| compound | space group | functional | result |
|---|---|---|---|
| Cs2Rb2Sb2O5 | No. 8 | r2SCAN+rVV10 | electron density of states mass 3.4 m_e; effective density of conduction states at 300 K 1.6e+20 per cm³; distance to the next conduction band 0.09 eV; hole mass 3.9 m_e; hole density of states mass 3.7 m_e; effective density of valence states at 300 K 1.8e+20 per cm³ |
| C8H7NO2 | P21 | r2SCAN+rVV10 | electron density of states mass 12 m_e; effective density of conduction states at 300 K 1e+21 per cm³; distance to the next conduction band 0.00 eV; hole mass 5.0 m_e; hole density of states mass 4.6 m_e; effective density of valence states at 300 K 2.5e+20 per cm³ |
| SmGdO2Se | No. 156 | r2SCAN | electron density of states mass 1.2 m_e; effective density of conduction states at 300 K 3.3e+19 per cm³; distance to the next conduction band of its spin 0.44 eV; hole mass 0.86 m_e; hole density of states mass 2.0 m_e; effective density of valence states at 300 K 7.2e+19 per cm³ |
| La2HfSe5 | No. 62 | r2SCAN | electron density of states mass 0.76 m_e; effective density of conduction states at 300 K 1.7e+19 per cm³; distance to the next conduction band 0.30 eV; hole mass 0.52 m_e; hole density of states mass 0.54 m_e; effective density of valence states at 300 K 1e+19 per cm³ |
| Rb3NpF7 | No. 8 | r2SCAN | electron density of states mass 40 m_e; effective density of conduction states at 300 K 6.4e+21 per cm³; distance to the next conduction band of its spin 0.00 eV; hole density of states mass 45 m_e; effective density of valence states at 300 K 7.5e+21 per cm³; distance to the next valence band of its spin 0.00 eV |
| K2NpGeTe4 | No. 10 | r2SCAN+rVV10 | electron density of states mass 15 m_e; effective density of conduction states at 300 K 1.4e+21 per cm³; distance to the next conduction band of its spin 0.00 eV; hole mass 1.1 m_e; hole density of states mass 2.2 m_e; effective density of valence states at 300 K 8.3e+19 per cm³ |
| Ta3SeBr6Cl | P3m1 | r2SCAN+rVV10 | electron density of states mass 5.5 m_e; effective density of conduction states at 300 K 3.3e+20 per cm³; distance to the next conduction band 0.94 eV; hole mass 7.9 m_e; hole density of states mass 10 m_e; effective density of valence states at 300 K 8e+20 per cm³ |
| Ba2LuCrO6 | No. 225 | r2SCAN+U | electron density of states mass 2.8 m_e; effective density of conduction states at 300 K 1.2e+20 per cm³; distance to the next conduction band of its spin 0.00 eV; distance to the conduction bottom of the other spin 1.00 eV; hole mass 5.3 m_e; hole density of states mass 8.6 m_e |
| SrLa4Al4TiO15 | No. 65 | r2SCAN | electron density of states mass 5.3 m_e; effective density of conduction states at 300 K 3.1e+20 per cm³; distance to the next conduction band 0.07 eV; hole mass 1.8 m_e; hole density of states mass 4.7 m_e; effective density of valence states at 300 K 2.5e+20 per cm³ |
| Tl2Hg3Se4 | C2/c | r2SCAN+rVV10 | electron density of states mass 0.22 m_e; effective density of conduction states at 300 K 2.6e+18 per cm³; distance to the next conduction band 0.88 eV; hole mass 1.0 m_e; hole density of states mass 3.2 m_e; effective density of valence states at 300 K 1.4e+20 per cm³ |
| Ba3LaPu2O9 | No. 12 | r2SCAN | electron density of states mass 22 m_e; effective density of conduction states at 300 K 2.5e+21 per cm³; distance to the next conduction band of its spin 0.61 eV; hole density of states mass 17 m_e; effective density of valence states at 300 K 1.8e+21 per cm³; distance to the next valence band of its spin 0.62 eV |
| BaHgO2 | R-3m | r2SCAN | electron density of states mass 0.67 m_e; effective density of conduction states at 300 K 1.4e+19 per cm³; distance to the next conduction band 3.62 eV; hole mass 1.7 m_e; hole density of states mass 5.1 m_e; effective density of valence states at 300 K 2.9e+20 per cm³ |